At the G0W0 and the Bethe-Salpeter equation, for the lowest exciton, which may be dark or indirect level, KInS2 (C2/c, monoclinic) (lattice parameters and atomic positions from r2SCAN+rVV10) shows a theoretical optical band gap of 3.63 eV.
According to r²SCAN with independent particles and HSE06's gap, where absorption reaches 1 per μm, lanthanum copper oxysulfide (LaCuOS) (P4/nmm, tetragonal) (structure from r2SCAN relaxation) has a theoretical optical band gap of 3.01 eV. In experiments on it, the band gap is 3.1 eV (ZrCuSiAs type, direct).